{"formula": "TlAg3Se2", "sg": "C2/m", "xc": "PBE", "unit cell volume [Å³]": 591.1, "number of atoms in the cell": 24}
{"formula": "CuAg3O2", "sg": "R-3m", "xc": "PBEsol", "unit cell volume (hexagonal axes) [Å³]": 289.5, "number of formula units Z": 3}
{"formula": "Nb2MoRh", "sg": "Fm-3m", "xc": "r²SCAN", "unit cell volume [Å³]": 260.4, "number of atoms in the cell": 16, "volume per atom [Å³]": 16.28}
{"formula": "NiScO3", "sg": "R3", "xc": "r2SCAN+U", "unit cell volume (hexagonal axes, Z = 6) [Å³]": 307.2}
{"formula": "KNaFe2O4", "sg": "C2221", "xc": "PBE", "unit cell volume [Å³]": 491.2, "number of formula units Z": 4}
{"formula": "YGa4AlAs6", "sg": "P3m1", "xc": "vdW-DF3-opt1", "unit cell volume [Å³]": 293.5, "number of atoms in the cell": 12}
{"formula": "K3MnO4", "sg": "I-42m", "xc": "r2SCAN+U", "unit cell volume (16 atoms) [Å³]": 292.3}
{"formula": "Pd5PbGe", "sg": "P4/mmm", "xc": "r²SCAN", "unit cell volume (Z = 1) [Å³]": 116.2}
{"formula": "CaLiO2", "sg": "P4/mmm", "xc": "SevenNet-0 (machine-learned potential)", "unit cell volume [Å³]": 46.86, "number of formula units Z": 1}
{"formula": "K6F4BrCl", "sg": "C2/m", "xc": "LDA", "unit cell volume [Å³]": 538.7, "number of formula units Z": 2}
{"formula": "LiNi3O4", "sg": "Pm-3m", "xc": "r2SCAN+U", "unit cell volume [Å³]": 68.96, "number of atoms in the cell": 8}
{"formula": "NiPt2Cu", "sg": "P4/mmm", "xc": "r²SCAN", "unit cell volume [Å³]": 53.20, "number of atoms in the cell": 4, "volume per atom [Å³]": 13.30}
{"formula": "YCo4Al", "sg": "Cmmm", "xc": "r²SCAN", "unit cell volume [Å³]": 174.8, "number of formula units Z": 2}
{"formula": "BaGa3Sn", "sg": "I4mm", "xc": "r²SCAN", "unit cell volume (10 atoms) [Å³]": 249.4, "volume per atom [Å³]": 24.94}
{"formula": "hcp Er", "xc": "r²SCAN", "remark": "doubtful", "unit cell volume [Å³]": 65.10, "number of atoms in the cell": 2, "volume per atom [Å³]": 32.55}
{"formula": "NiSb2Te5", "sg": "R-3", "xc": "r2SCAN+rVV10", "unit cell volume (hexagonal axes) [Å³]": 2930, "number of formula units Z": 12}
{"formula": "BaPd4Ge4", "sg": "I4/m", "xc": "MACE-MPA-0 (machine-learned potential)", "unit cell volume [Å³]": 362.1, "number of atoms in the cell": 18}
{"formula": "NbW2MoSe8", "sg": "Pmm2", "xc": "GFN1-xTB (tight binding)", "unit cell volume (Z = 1) [Å³]": 224.1}
{"formula": "Sn6SiO8", "sg": "F-43m", "xc": "r2SCAN+rVV10", "unit cell volume (Z = 4) [Å³]": 1087}
{"formula": "PdNiSi2", "sg": "P21/m", "xc": "PBEsol", "unit cell volume [Å³]": 212.2, "number of atoms in the cell": 16}
{"formula": "LiAlO2", "sg": "R-3m", "xc": "PBEsol+D3", "unit cell volume (hexagonal axes) [Å³]": 117.1, "number of formula units Z": 3}
{"formula": "Rb2Pd3S4", "sg": "Fddd", "xc": "r2SCAN+rVV10", "unit cell volume (72 atoms) [Å³]": 1734}
{"formula": "Zr2CO", "sg": "R3m", "xc": "r²SCAN", "unit cell volume (hexagonal axes, Z = 3) [Å³]": 153.6, "volume per atom [Å³]": 12.80}
{"formula": "Ca3CdN2I2", "sg": "Cmm2", "xc": "PBEsol", "unit cell volume [Å³]": 444.9, "number of formula units Z": 2}